* CaRh2 (space group Fd-3m): DFT (LDA) unit-cell volume (24 atoms) 401.9 Å³, volume per atom 16.75 Å³
* CdHg3S3Se (space group R3m): DFT-PBEsol unit-cell volume (hexagonal axes) 624.8 Å³, number of atoms in the cell 24, volume per atom 26.03 Å³